Simulation summary

compound  symmetry  functional  result
AsAtO5  Cc  DFT (r2SCAN)  principal component of the electric field gradient at the arsenic site -1.81 ×10²¹ V/m²; electric field gradient asymmetry η at the arsenic nucleus 0.24; absolute value of eQV_zz/h at the arsenic nucleus 13.6 MHz; max. NQR freq. (As) 6.87 MHz; principal component of the electric field gradient at the astatine site -115 ×10²¹ V/m²; electric field gradient asymmetry η at the astatine nucleus 0.17
Co1 Fe1 Sc6  I4/mmm, no. 139  DFT (r2SCAN)  principal component of the electric field gradient at the iron site 1.04 ×10²¹ V/m²; electric field gradient asymmetry η at the iron nucleus 0.00; principal component of the electric field gradient at the cobalt site 1.04 ×10²¹ V/m²; electric field gradient asymmetry η at the cobalt nucleus 0.00; absolute value of eQV_zz/h at the cobalt nucleus 10.5 MHz; max. NQR freq. (Co) 2.26 MHz
O6 Pa1 Sr2 Yb1  R-3m, no. 166  DFT (r2SCAN)  principal component of the electric field gradient at the strontium site -0.43 ×10²¹ V/m²; electric field gradient asymmetry η at the strontium nucleus 0.00; absolute value of eQV_zz/h at the strontium nucleus 3.16 MHz; max. NQR freq. (Sr) 0.526 MHz; principal component of the electric field gradient at the oxygen site -2.49 ×10²¹ V/m²; electric field gradient asymmetry η at the oxygen nucleus 0.23
Cd1 Cs1 F6 Ga1  Imma, no. 74  DFT (r2SCAN)  principal component of the electric field gradient at the gallium site 4.71 ×10²¹ V/m²; electric field gradient asymmetry η at the gallium nucleus 0.03; absolute value of eQV_zz/h at the gallium nucleus 19.5 MHz; max. NQR freq. (Ga) 9.75 MHz
Cl7 Nb3 Te1  P-3m1, no. 164  r2SCAN+rVV10  principal component of the electric field gradient at the niobium site -8.21 ×10²¹ V/m²; electric field gradient asymmetry η at the niobium nucleus 0.17; absolute value of eQV_zz/h at the niobium nucleus 63.5 MHz; max. NQR freq. (Nb) 10.6 MHz; principal component of the electric field gradient at the tellurium site -0.70 ×10²¹ V/m²; electric field gradient asymmetry η at the tellurium nucleus 0.00
Ba5 Cr1 N5  C2/m, no. 12  r2SCAN+rVV10  principal component of the electric field gradient at the chromium site 0.48 ×10²¹ V/m²; electric field gradient asymmetry η at the chromium nucleus 0.57; absolute value of eQV_zz/h at the chromium nucleus 1.73 MHz; max. NQR freq. (Cr) 0.910 MHz
Cl15 Ni1 Zr6  Im-3m, no. 229  DFT (r2SCAN)  principal component of the electric field gradient at the nickel site 0.00 ×10²¹ V/m²; principal component of the electric field gradient at the zirconium site -5.28 ×10²¹ V/m²; electric field gradient asymmetry η at the zirconium nucleus 0.00; absolute value of eQV_zz/h at the zirconium nucleus 22.5 MHz; max. NQR freq. (Zr) 6.74 MHz
In6 Mg1 Zr1  P4/mmm, no. 123  DFT (r2SCAN)  principal component of the electric field gradient at the magnesium site -0.55 ×10²¹ V/m²; electric field gradient asymmetry η at the magnesium nucleus 0.00; absolute value of eQV_zz/h at the magnesium nucleus 2.64 MHz; max. NQR freq. (Mg) 0.791 MHz; principal component of the electric field gradient at the zirconium site 0.34 ×10²¹ V/m²; electric field gradient asymmetry η at the zirconium nucleus 0.00
N2 O1 Zr8  C2/m, no. 12  DFT (r2SCAN)  principal component of the electric field gradient at the oxygen site -1.25 ×10²¹ V/m²; electric field gradient asymmetry η at the oxygen nucleus 0.41; absolute value of eQV_zz/h at the oxygen nucleus 0.775 MHz; max. NQR freq. (O) 0.225 MHz; principal component of the electric field gradient at the nitrogen site 2.42 ×10²¹ V/m²; electric field gradient asymmetry η at the nitrogen nucleus 0.39
C13H7F4N  P21, no. 4  r2SCAN+rVV10  principal component of the electric field gradient at the nitrogen site -9.30 ×10²¹ V/m²; electric field gradient asymmetry η at the nitrogen nucleus 0.16; absolute value of eQV_zz/h at the nitrogen nucleus 4.60 MHz; max. NQR freq. (N) 3.63 MHz
N2 S1 Zn1 Zr4  P-6m2, no. 187  DFT (r2SCAN)  principal component of the electric field gradient at the zinc site -11.5 ×10²¹ V/m²; electric field gradient asymmetry η at the zinc nucleus 0.00; absolute value of eQV_zz/h at the zinc nucleus 33.8 MHz; max. NQR freq. (Zn) 10.1 MHz; principal component of the electric field gradient at the nitrogen site -0.01 ×10²¹ V/m²; principal component of the electric field gradient at the sulfur site 3.99 ×10²¹ V/m²
Ta1 V1 W1  Imma, no. 74  DFT (r2SCAN)  principal component of the electric field gradient at the tantalum site -2.55 ×10²¹ V/m²; electric field gradient asymmetry η at the tantalum nucleus 0.95; absolute value of eQV_zz/h at the tantalum nucleus 195 MHz; max. NQR freq. (Ta) 37.7 MHz; principal component of the electric field gradient at the vanadium site -2.37 ×10²¹ V/m²; electric field gradient asymmetry η at the vanadium nucleus 0.32